{"compound": "Rb3Bi3SnS8", "space_group": "R-3m", "method": "r2SCAN+rVV10", "electron mass m* in the basal (ab) plane [m0]": 0.48, "electron effective mass m_e* along the c direction [m0]": 0.72}
{"compound": "CrSmO4", "space_group": "I4_122, tetragonal", "method": "r2SCAN+U", "electron mass m* in the basal (ab) plane [m0]": 7.9, "electron effective mass m_e* along the c direction [m0]": 2.1}
{"compound": "CsLiUCl6", "space_group": "P312", "method": "r2SCAN+U", "electron mass m* in the basal (ab) plane [m0]": 27}
{"compound": "BeCd4Te5", "space_group": "I-4, tetragonal", "method": "r2SCAN+rVV10", "electron mass m* in the basal (ab) plane [m0]": 0.13, "electron effective mass m_e* along the c direction [m0]": 0.13}
{"compound": "CrBr2Cl", "space_group": "C2/m, monoclinic", "method": "r2SCAN+U+rVV10", "effective mass of electrons at an angle of 3° to the normal of the ab plane [m0]": 2.3, "effective electron mass in the b direction [m0]": 5.7, "conduction-band effective mass at 3° from the a axis [m0]": 7.7}
{"compound": "SrBaSiSe4", "space_group": "P2_1/m, monoclinic", "method": "r2SCAN+rVV10", "electron mass 10° off the c-axis [m0]": 0.39, "effective electron mass in the b direction [m0]": 0.47, "conduction-band effective mass 10° off the bc-plane normal [m0]": 1.8}
{"compound": "K3RbCs4F8", "space_group": "R-3m, rhombohedral", "method": "r²SCAN", "electron mass m* in the basal (ab) plane [m0]": 0.46, "electron effective mass m_e* along the c direction [m0]": 0.56}
{"compound": "FeMgB14", "space_group": "Imma, orthorhombic", "method": "r²SCAN", "electron mass parallel to the a-axis [m0]": 0.31, "effective electron mass in the b direction [m0]": 0.72, "electron effective mass m_e* along the c direction [m0]": 1.0}
{"compound": "VTaO4", "space_group": "P2/c, monoclinic", "method": "r2SCAN+U", "effective electron mass in the b direction [m0]": 2.0, "effective mass of electrons at an angle of 37° to the normal of the ab plane [m0]": 7.6, "conduction-band effective mass at 37° from the a axis [m0]": 11}
{"compound": "Ta3LaBa3O12", "space_group": "R3m, rhombohedral", "method": "r²SCAN", "electron mass m* in the basal (ab) plane [m0]": 1.4}
{"compound": "Eu6PoO12", "space_group": "R-3, rhombohedral", "method": "r²SCAN", "electron mass m* in the basal (ab) plane [m0]": 4.3, "electron effective mass m_e* along the c direction [m0]": 15}
{"compound": "Mg3FeSi2O8", "space_group": "P21/c", "method": "r2SCAN+U", "effective mass of electrons at an angle of 5° to the normal of the ab plane [m0]": 10, "conduction-band effective mass at 5° from the a axis [m0]": 16}
{"compound": "V2TiCrO10", "space_group": "P-4m2, tetragonal", "method": "r2SCAN+rVV10", "electron mass m* in the basal (ab) plane [m0]": 1.5, "electron effective mass m_e* along the c direction [m0]": 5.0}
{"compound": "GaLaSr2Se5", "space_group": "Cmc2_1, orthorhombic", "method": "r2SCAN+rVV10", "electron mass parallel to the a-axis [m0]": 0.15, "electron effective mass m_e* along the c direction [m0]": 0.30, "effective electron mass in the b direction [m0]": 0.76}
{"compound": "NaYVO4F", "space_group": "C2/m", "method": "r²SCAN", "electron m* at 2° relative to [10−1] [m0]": 1.5, "effective electron mass in the b direction [m0]": 2.0, "electron m* at 20° relative to [101] [m0]": 2.6}
{"compound": "WPbO4I", "space_group": "C2/m, monoclinic", "method": "r2SCAN+rVV10", "electron mass 3° off the c-axis [m0]": 0.50, "conduction-band effective mass 3° off the bc-plane normal [m0]": 7.2, "effective electron mass in the b direction [m0]": 20}